Simulation summary

Within r2SCAN+rVV10, cubic CsSnCl3 [Pm-3m] is found to have a unit-cell volume (Z = 1) of 168.3 Å³.
PbHgS2 [#156] was studied in PBEsol, where its conventional cell volume (Z = 1) equals 104.0 Å³.
Within r2SCAN+rVV10, CoAlSb2Se6 [#11] is found to have a conventional cell volume of 454.6 Å³, a number of formula units Z of 2 and a volume per atom of 22.73 Å³.
Within rev-vdW-DF2, HgGaCl4 [#2] is found to have a cell volume V of 323.9 Å³ and a number of formula units Z of 2.
Hg9O8F2 [#2] was studied in r2SCAN+D4, where its unit-cell volume (19 atoms) equals 320.0 Å³.
MgIn2Se4 [I422] was studied in BEEF-vdW, where its unit-cell volume (Z = 2) equals 386.4 Å³ and its volume per atom equals 27.60 Å³.
Within GFN1-xTB (tight binding), Pt8Pb [#139] is found to have a cell volume (Z = 2) of 318.7 Å³.
LaReSi2 [#63] was studied in PBEsol, where its conventional cell volume (Z = 4) equals 303.5 Å³.
Sc2NiB6 [#10] was studied in PBE, where its cell volume V equals 166.3 Å³, its number of formula units Z equals 2 and its volume per atom equals 9.240 Å³.
Within r²SCAN, EuBPO5 [#152] is found to have a cell volume V of 277.2 Å³ and a number of atoms in the cell of 24.
Within PET-OMat-S (machine-learned potential), LaRhSn3 [#107] is found to have a volume of the conventional unit cell (Z = 2) of 256.1 Å³.
B1 BaSe was studied in PET-MAD-S 1.6 (machine-learned potential), where its cell volume V (8 atoms) equals 292.3 Å³.
HfRhZnAl [#216] was studied in r²SCAN, where its unit cell volume equals 249.1 Å³ and its number of atoms in the cell equals 16.
Nb2WB6 [#166] was studied in rev-vdW-DF2, where its unit cell volume (hexagonal axes, Z = 3) equals 246.3 Å³.
Within vdW-DF2, LiGaS2 [#122] is found to have a unit cell volume of 347.8 Å³ and a number of atoms in the cell of 16.
Mo2Co3Si4 [Imm2] was studied in PBEsol, where its conventional cell volume equals 242.8 Å³ and its number of formula units Z equals 2.
Within MACE-MPA-0 (machine-learned potential), In4AlAs5 [#119] is found to have a unit cell volume of 565.9 Å³ and a number of formula units Z of 2.
MgCdRh8Zn4Si2 [#139] was studied in PBEsol, where its cell volume V equals 429.5 Å³, its number of formula units Z equals 2 and its volume per atom equals 13.42 Å³.
LaAlPAs [#8] was studied in HSE06, where its cell volume (16 atoms) equals 417.3 Å³.
Cu11Ga [#65] was studied in r²SCAN, where its volume of the conventional unit cell equals 280.3 Å³ and its number of atoms in the cell equals 24.
Within SCAN, SnGeSi [#25] is found to have a unit cell volume (Z = 4) of 306.1 Å³.
Within SevenNet-l3i5 (machine-learned potential), Ba3Ga4Si2 [#12] is found to have a unit cell volume (Z = 2) of 505.9 Å³.
alpha-BeI2 [Ibam] was studied in rev-vdW-DF2, where its unit-cell volume equals 402.7 Å³, its number of formula units Z equals 4 and its volume per atom equals 33.56 Å³.
Within PET-MAD-S 1.6 (machine-learned potential), Ba2Ca2Au4As3P [#8] is found to have a unit cell volume of 586.0 Å³ and a number of atoms in the cell of 24.